Crystal	Space group	Theory	Remark	Result
La4Pt3Te	Cmcm	r²SCAN+rVV10	-	net moment 0.00 μB/formula unit
LiMn2O4	I41/amd	r²SCAN+U	-	magnetic moment 0.00 μB per formula unit
RbAuPuSe<sub>3</sub>	Cmcm, #63	r²SCAN+rVV10	-	total spin moment 0.00 μB/formula unit
ThCoGe<sub>2</sub>	Cmcm, #63	r2SCAN meta-GGA	the magnetic order is undecided	magnetic moment per formula unit 0.9 μB